{"compound": "tetragonal ZnZrMg", "space_group": "P4/nmm, No. 129", "method": "r2SCAN", "unit-cell volume (6 atoms) [Å³]": 117.0, "volume per atom [Å³]": 19.51}
{"compound": "Ga2AlAs2Sb", "space_group": "Imm2", "method": "HSE06", "unit cell volume [Å³]": 298.7, "number of formula units Z": 2}
{"compound": "tetragonal Fe4ErGe2", "space_group": "P42/mnm, No. 136", "method": "r2SCAN", "volume of the conventional unit cell (Z = 2) [Å³]": 210.1, "volume per atom [Å³]": 15.01}
{"compound": "tetragonal NbTaC2", "space_group": "P4/mmm, No. 123", "method": "r2SCAN", "unit cell volume [Å³]": 44.72, "number of formula units Z": 1, "volume per atom [Å³]": 11.18}
{"compound": "bixbyite In2O3", "method": "revPBE+D3", "unit cell volume [Å³]": 1072, "number of formula units Z": 16}
{"compound": "cementite-type Pd3P", "method": "r2SCAN", "unit cell volume (16 atoms) [Å³]": 234.6, "volume per atom [Å³]": 14.66}
{"compound": "monoclinic TaCo2Li3O6", "space_group": "C2/m, No. 12", "method": "PBEsol", "volume of the conventional unit cell [Å³]": 223.4, "number of formula units Z": 2, "volume per atom [Å³]": 9.310}
{"compound": "tetragonal Pt4MoCr", "space_group": "P4/mmm, No. 123", "method": "PBEsol", "unit-cell volume (Z = 1) [Å³]": 86.07}
{"compound": "triclinic TaAl6CuBa16Sb8S40", "space_group": "P1, No. 1", "method": "HSEsol", "unit-cell volume (72 atoms) [Å³]": 1896}
{"compound": "Cs2CdPdCl6", "space_group": "Fm-3m", "method": "r2SCAN+rVV10", "unit-cell volume [Å³]": 1078, "number of atoms in the cell": 40}
{"compound": "orthorhombic CdSr2AsP", "space_group": "Cmc21, No. 36", "method": "r2SCAN+rVV10", "cell volume (Z = 4) [Å³]": 552.8}
{"compound": "cubic BiK3", "method": "r2SCAN", "cell volume V (Z = 4) [Å³]": 637.4, "volume per atom [Å³]": 39.84}
{"compound": "hexagonal InPd3AuNi", "space_group": "P-6m2, No. 187", "method": "r2SCAN", "unit cell volume (Z = 1) [Å³]": 94.06}
{"compound": "trigonal TcMgAcO6", "space_group": "P312, No. 149", "method": "r2SCAN", "conventional cell volume (Z = 1) [Å³]": 124.0}
{"compound": "Ti2ZrN3", "space_group": "I4/mmm", "method": "SOGGA", "unit cell volume [Å³]": 122.6, "number of atoms in the cell": 12}
{"compound": "monoclinic Pt4Cd4Si3Ge", "space_group": "Pm, No. 6", "method": "PBEsol", "conventional cell volume [Å³]": 201.3, "number of formula units Z": 1}
{"compound": "tetragonal AuZr4Ge", "space_group": "I422, No. 97", "method": "HSE06", "unit cell volume [Å³]": 247.1, "number of atoms in the cell": 12}
{"compound": "orthorhombic CuTa5", "space_group": "Cmmm, No. 65", "method": "PBEsol", "volume of the conventional unit cell (12 atoms) [Å³]": 201.3}
{"compound": "Cd4BeSe2Te3", "space_group": "Imm2", "method": "PET-OMAD-S (machine-learned potential)", "cell volume V (Z = 2) [Å³]": 583.2, "volume per atom [Å³]": 29.16}
{"compound": "orthorhombic GaInTe3", "space_group": "Cmc21, No. 36", "method": "LDA", "unit-cell volume (20 atoms) [Å³]": 618.2}
{"compound": "tetragonal CuPd2Hf", "space_group": "I4/mmm, No. 139", "method": "r2SCAN", "volume of the conventional unit cell (8 atoms) [Å³]": 122.0}
{"compound": "cubic FeSi", "space_group": "Pm-3m, No. 221", "method": "PET-OMat-S (machine-learned potential)", "unit-cell volume (Z = 1) [Å³]": 20.91, "volume per atom [Å³]": 10.46}
{"compound": "hexagonal SiO2", "space_group": "P6322, No. 182", "method": "non-SCC DFTB (tight binding)", "volume of the conventional unit cell (12 atoms) [Å³]": 176.8}
{"compound": "C10H10N2NaO4ReS2", "space_group": "P-1", "method": "r2SCAN+rVV10", "unit cell volume (60 atoms) [Å³]": 637.8}